We ran r2SCAN meta-GGA on La2IrPdGe4 (Amm2) and found that its ρλ figure of merit along the worst transport axis is 47.6 ×10⁻¹⁶ Ω m².

We ran r2SCAN meta-GGA on La2Cu5Zn (Cmcm) and found that its ρλ figure of merit along the worst transport axis is 30.9 ×10⁻¹⁶ Ω m².

When Sr3Rh4Al12 (P63/mmc) is calculated with r2SCAN meta-GGA, the ρλ figure of merit along the worst transport axis is 79.5 ×10⁻¹⁶ Ω m².

We ran r2SCAN meta-GGA on Ni5CuAl6 (Cmmm) and found that its ρλ figure of merit along the worst transport axis is 10.3 ×10⁻¹⁶ Ω m².

When U3CrSb5 (P6_3/mcm) is calculated with r2SCAN meta-GGA, the ρλ figure of merit along the worst transport axis is 42.5 ×10⁻¹⁶ Ω m² and the spin polarization P of the electric current is -63 %.

We ran r2SCAN meta-GGA on SrMg2Zn4 (I4/mmm) and found that its ρλ figure of merit along the worst transport axis is 19.7 ×10⁻¹⁶ Ω m².

When TaAgZn2 (P4/mmm) is calculated with r2SCAN meta-GGA, the ρλ figure of merit along the worst transport axis is 20.6 ×10⁻¹⁶ Ω m².

We ran r2SCAN meta-GGA on La2Mg3Ag2 (C2/m) and found that its ρλ figure of merit along the worst transport axis is 32.6 ×10⁻¹⁶ Ω m² and its spin polarization P of the electric current is 8 %.

When La2Ni4Sb3P (P-4m2) is calculated with r2SCAN meta-GGA, the ρλ figure of merit along the worst transport axis is 43.7 ×10⁻¹⁶ Ω m².

When Rh2Be7 (Cmcm) is calculated with r2SCAN meta-GGA, the ρλ figure of merit along the worst transport axis is 19.0 ×10⁻¹⁶ Ω m².

When Sc2MgAg (P4/mmm) is calculated with r2SCAN meta-GGA, the ρλ figure of merit along the worst transport axis is 44.7 ×10⁻¹⁶ Ω m².

When RhAuSb4 (P21/c) is calculated with r2SCAN meta-GGA, the ρλ figure of merit along the worst transport axis is 56.2 ×10⁻¹⁶ Ω m².

When MoMnB2 (Amm2) is calculated with r2SCAN meta-GGA, the ρλ figure of merit along the worst transport axis is 33.2 ×10⁻¹⁶ Ω m².

We ran r2SCAN meta-GGA on Li5Pd6Ge (Cmmm) and found that its ρλ figure of merit along the worst transport axis is 17.6 ×10⁻¹⁶ Ω m².

We ran r2SCAN meta-GGA on Y2Ni2Sn (Immm) and found that its ρλ figure of merit along the worst transport axis is 22.2 ×10⁻¹⁶ Ω m².

When Sr2Pt12Ge7 (P-6) is calculated with r2SCAN meta-GGA, the ρλ figure of merit along the worst transport axis is 33.1 ×10⁻¹⁶ Ω m².